First-principles data

PBEsol+DMFT run on Sr2CuNiO3Se [P4/nmm] finished: Sommerfeld coefficient = 20.816 mJ/(mol K²)
PBEsol+DMFT run on Lu3ScTi2Co6 [Cm] finished: Sommerfeld coefficient = 40.73 mJ/(mol K²)
PBEsol+DMFT run on MoRu4Ge3 [I4/mmm] finished: Sommerfeld coefficient = 41.520 mJ/(mol K²)
r²SCAN run on Ni2In3 in which zinc replaces 2 of 12 indium atoms finished: excess volume relative to the pure elements = -10.2 %, heat of formation = -0.211 eV/atom, energy relative to competing phases = 0.012 eV/atom
r²SCAN run on CaIrCuSi2 [I-4m2] finished: energy above the convex hull = 68 meV per atom, atomisation energy per atom = 5.15 eV atom⁻¹, DOS at E_F = 0.38 per eV per atom, band-structure Sommerfeld coefficient γ_band = 4.50 mJ/(mol K²), calculated density = 7.12 g/cm³, heat of formation with spin-orbit effects included = -0.653 eV atom⁻¹
r²SCAN run on Mg2AgAl3 [R-3m] finished: energy above the convex hull = 40 meV per atom, atomisation energy per atom = 2.89 eV atom⁻¹, DOS at E_F = 0.38 per eV per atom, band-structure Sommerfeld coefficient γ_band = 5.34 mJ/(mol K²), calculated density = 3.61 g/cm³
PBEsol+DMFT run on Ti4AgGa3 [P4/mmm] finished: Sommerfeld coefficient = 22.848 mJ/(mol K²)
r²SCAN run on PdV4S8 [P6_3/mmc] finished: energy above the convex hull = 63 meV per atom, atomisation energy per atom = 4.54 eV atom⁻¹, DOS at E_F = 0.47 per eV per atom, band-structure Sommerfeld coefficient γ_band = 14.3 mJ/(mol K²), calculated density = 4.35 g/cm³
PBEsol+DMFT run on Mo4Al3 [I4/mmm] finished: Sommerfeld coefficient = 14.266 mJ/(mol K²)
r²SCAN run on Ca4Zn3Si [Pmm2] finished: energy above the convex hull = 46 meV per atom, atomisation energy per atom = 2.52 eV atom⁻¹, DOS at E_F = 0.55 per eV per atom, band-structure Sommerfeld coefficient γ_band = 10.32 mJ/(mol K²), calculated density = 3.10 g/cm³
PBEsol+DMFT run on Fe5Al2C3 [R-3m] finished: Sommerfeld coefficient = 76.21 mJ/(mol K²)
r²SCAN run on GdCuO3 [R-3c] finished: vibrational entropy S_vib at T = 50 K = 10.5 J/(mol K), vibrational entropy S_vib at T = 100 K = 32.5 J/(mol K), vibrational entropy S_vib at T = 200 K = 76.0 J/(mol K), vibrational entropy S_vib at T = 298 K = 112.5 J/(mol K), vibrational entropy S_vib at T = 600 K = 190.0 J/(mol K), vibrational entropy S_vib at T = 1000 K = 251.0 J/(mol K)
r²SCAN+rVV10, harmonic run on ScZn3 [P6_3/mmc] finished: ω_upper/ω_lower of the lowest phonon gap (r2SCAN, 1 if none) = 1.14, zero-point energy E_ZP from r2SCAN phonons = 28.4 meV per atom, r2SCAN vibrational entropy at 298 K = 141.2 J/(mol K)
PBEsol+DMFT run on Sr2NiAl2Ga [P-6m2], lattice fixed to that of Sr2PdAl2Ga finished: Sommerfeld coefficient = 11.124 mJ/(mol K²)
r²SCAN run on Y12Cr5C15 [P-62m] finished: energy above the convex hull = 0.0 meV per atom, atomisation energy per atom = 6.08 eV atom⁻¹, DOS at E_F = 0.21 per eV per atom, band-structure Sommerfeld coefficient γ_band = 16.0 mJ/(mol K²), calculated density = 5.14 g/cm³
PBEsol+DMFT run on Hf2TiN3 [P21/m], (100) surface, 5.4 Å film finished: Sommerfeld coefficient = 4.320 mJ/(mol K²)